Simulation summary

C10H15CaNO9P2 (010) (P-1), top layer H, then O, 3 H, H2O2, H, C2H and CaC4HO4, from the bulk band edges
functional: HSE
E_vac − E_CBM: 2.86 eV